Electrons in CaLa2O4 (space group Pnma) was studied in HSE06 + spin-orbit coupling, where its highest power factor over relaxation time (600 K) equals 12 ×10¹⁰ W/(m K² s) and its highest power factor over relaxation time (900 K) equals 17 ×10¹⁰ W/(m K² s).

Within r²SCAN, InSi₂₃ (space group Pm3̄n) is found to have a field gradient Vzz (In) of 0.00 ×10²¹ V/m².